Computed values

compound  symmetry  functional  remark  net magnetic moment [μB per formula unit]
Heusler FeCo2Ge  -  PBE  -  5.57
rhombohedral ReFe2MnO6  R3, #146  r2SCAN+U  -  2.0
rhombohedral CuLiTe  R-3m, #166  rev-vdW-DF2  -  0.00
trigonal SrMn2SbBi  P3m1, #156  optB88-vdW  -  0.01
Tl2Ba2CaCu2O8  I4/mmm  r2SCAN+rVV10  in its own antiferromagnetic order  0.00
tetragonal V6Mg5O10F2  P4/mmm, #123  r2SCAN+U  -  0.00
tetragonal ZnK2Cl2F2  I4/mmm, #139  r2SCAN  -  0.00
L10 MnPd  P4/mmm  HISS  not the ground state  4.88
ThReOsP2  P4/nmm  r2SCAN  -  0.00
Ti2VO5  C2/c  r2SCAN+U  -  0.00
tetragonal Mg11Er2Si  P4/nmm, #129  r2SCAN  4f moments left out  0.00
P2NCl7  C2/m  r2SCAN+D4  -  0.00
HfVS4  P2/m  LDA (VWN)  -  0.92
cubic TaTi7N8  Fm-3m, #225  r2SCAN  -  0.00
monoclinic Al3CoTa4  Cm, #8  PBEsol  another spin order may be lower  0.59
monoclinic Ir2AsO6  C2/m, #12  r2SCAN+rVV10  the magnetic order is undecided  0.75